First-principles data

Calculations on tetragonal ThMnCoSn₂ in #129 with r²SCAN with spin-orbit coupling, self-consistent yield a self-consistent r2SCAN magnetocrystalline anisotropy constant K of 0.74 MJ/m³ and a MAE per magnetic atom (r2SCAN, self-consistent) of 0.485 meV.